Simulation summary

When Ca2Ni4GeSb3 [No. 115] is calculated with DFT (r2SCAN), the hyperbolic bandwidth is 0.00 eV and the mean imaginary dielectric constant ε₂ due to interband transitions at wavelengths of 800 to 2500 nm is 26.